DFT results

compound & functional & remark & κ_AF at 300 K [W m⁻¹ K⁻¹] & thermal diffusivity at 300 K [mm²/s] \\
\hline
GeS glass & r2SCAN+rVV10 & a learned potential made the glass; this method failed its lab check; its conductivities tend to be low & 0.256 & 0.160 \\
Si–Y–O–N glass (24.6 at.% Si, 14.4 at.% Y, 41.5 at.% O and 19.5 at.% N) & r2SCAN+rVV10 & a learned potential made the glass; this method failed its lab check; its conductivities tend to be low & 0.799 & 0.381 \\